First-principles data

We ran GW (G0W0@PBE) on layered LiCoO2 (R-3m) and found that its calculated band-gap energy is 2.05 eV.
We ran r2SCAN+U on Mn2FeMoO6 (P1) and found that its magnetic moment per atom is 0.40 μ_B/atom.
We ran PBEsol+DMFT at 300 K, paramagnetic on Lu2Cr2O7 (I4_1/a) (double counting: following, kelvin: 300) and found that its E_g (DMFT, paramagnetic) is 0.0 eV, its largest long-lived local moment along one axis in paramagnetic DMFT is 2.0 μB and its largest instantaneous local magnetic moment along one axis from DMFT is 2.35 μB.
When AuAg2In (P3m1) is calculated with PET-OMat-S (machine-learned potential) (remark: doubtful: it relaxed to a cell whose proportions differ from the given one's by over 8%; without LO-TO splitting), the highest-frequency Γ mode without LO–TO splitting is 154 cm-1.
We ran r2SCAN+rVV10 on K5Te3 (I4/m) and found that its electron effective mass m* is 0.24 m0.
When Cs6PtS2 (Pnma) is calculated with r2SCAN+rVV10, the ΔE_f is -0.89 eV per atom.
We ran r2SCAN+rVV10 on KTi3Cl6 (P-31m) and found that its maximum magnetic moment on an individual atom is 1.52 μB and its magnetization is 0.00 T.
We ran GGA-PBE on SmRu (Pnma) and found that its calculated density is 8.57 g/cm^3, its signed distance to the hull of all other phases (positive above) is 69 meV per atom and its total density of states (TDOS) at E_F is 0.79 per eV per atom.
We ran r2SCAN+rVV10 on tarapacaite (K2CrO4) (remark: without LO-TO splitting) and found that its highest-frequency Γ mode without LO–TO splitting is 983 cm-1.
When the (100) surface of SrCaTi2O6 (I-42m) (10.8 Å film) is calculated with HSE, the calculated smallest direct gap is 4.162 eV.
We ran r2SCAN+U on CoAsO4 (Imma) and found that its calculated lowest direct bandgap is 1.71 eV.
When LiF (Fm-3m) is calculated with revPBE, the calculated band-gap energy is 9.42 eV. As measured, it has a band gap of 13.6 eV (direct, at zone centre).